Calculations on PdSb3Se6 (space group P21/m) with r2SCAN+rVV10 yield an average Bader charge of Pd of 0.28 e, an average Bader charge of Sb of 0.97 e and an average Bader charge of Se of -0.53 e.

Calculations on YMnGeO5 (space group P-1) with r2SCAN+U yield a C45 of 12.0 GPa, a C46 of 6.7 GPa and a C56 of -12.3 GPa.

Calculations on Y5SiSe4 (space group I4/m) with r²SCAN yield a C_abs/V of a small sphere in water (400–700 nm) of 17 μm²/μm³ and a C_abs/V of a small sphere in water (700–1350 nm) of 24 μm²/μm³.

With r²SCAN, we obtain for the (13-40) surface of Tl3PO4 (space group P6_3) (terminated by half a layer of Tl2O2 over 2 Tl, PO, 2 O, half a layer of Tl2O2 and 2 Tl) a vertical relaxation of surface oxygen (negative towards the centre of the slab) of -0.11 angstrom and a vertical relaxation of surface thallium (negative towards the centre of the slab) of -0.07 angstrom.

With the Bethe-Salpeter equation for an X-ray absorption spectrum (on r2SCAN's bands), we obtain for Aurivillius-phase SrBi2Ta2O9 (space group Cmc2_1) (remark: at one of O's 5 sites) an O K-edge XANES first-peak cross section (BSE) of 1.76 Mb.

With HSE06, we obtain for KAuNpS3 (space group Cmcm) a calculated electronic band gap of 2.0 eV.

With DD-RSH-CAM, we obtain for interstitial H (H_i) in BaTeO3 (space group P2_1/m) a (+/-) defect level above the top of the valence band of 4.20 eV and a (+/-) defect level below the bottom of the conduction band of 0.88 eV.

Calculations on B at the Si position (B_Si) in pyrophyllite dehydroxylate (Al2Si4O11) (site 2i at 0.23 0.51 0.7) with r2SCAN+rVV10 with HSE06 band edges (remark: further charges may be stable) yield an unpaired electron number in the q = 0 state of 1 and an unpaired electron number in the q = -1 state of 0.00.

Calculations on CuBSe2 (space group I-42d) with HSE06 yield a calculated band gap E_g with spin–orbit coupling (SOC) of 2.34 eV.

Calculations on ScAlO3 (space group R-3) with r²SCAN yield a root-mean-square displacement of scandium along the c axis at 298 K of 0.063 angstrom, a 298 K rms displacement ⟨u_⊥c²⟩^(1/2) of scandium atoms of 0.062 angstrom, a root-mean-square displacement of aluminum along the c axis at 298 K of 0.061 angstrom, a 298 K rms displacement ⟨u_⊥c²⟩^(1/2) of aluminum atoms of 0.059 angstrom, a root-mean-square displacement of oxygen along the c axis at 298 K of 0.069 angstrom and a 298 K rms displacement ⟨u_⊥c²⟩^(1/2) of oxygen atoms of 0.065 angstrom.

Calculations on RbKAuAs (space group P2_1/m) with r2SCAN+D3(BJ)-ATM yield a cell volume per atom of 30 Å³ per atom.

With r²SCAN, we obtain for the (110) surface of TbMn4Al8 (space group I4/mmm) (terminated by half a layer of Mn over 2 Al) (remark: 4f moments left out) a magnetic moment within the atomic spheres of the uppermost Mn atoms of 3.87 μB.

Calculations on Y2CuFeO5 (space group Pmn2_1) with r2SCAN+U yield a maximum local magnetic moment of 3.86 μB, a saturation magnetisation μ_0M_s of 0.00 T and an E(lowest non-FM order) − E(FM) of -137 meV per magnetic atom.

With r2SCAN+SOC, we obtain for K2Ba3Br8 (space group Cmmm) a valence-band spin-splitting energy of 0.00 meV, a spin-splitting parameter α of the valence band of 0.00 eV Å, a spin-orbit-induced spin splitting in the conduction band of 0.00 meV and a conduction-band spin-splitting coefficient α of 0.00 eV Å.

With r²SCAN, we obtain for Y3Ni4Ge4 (space group Immm) a Ni–Ge nearest-neighbor distance of 2.47 angstrom and an Y–Ge nearest-neighbor distance of 2.89 angstrom.

Calculations on Fe4OF7 (space group P2_1) with r2SCAN+U yield a heat of formation of -2.4 eV per atom.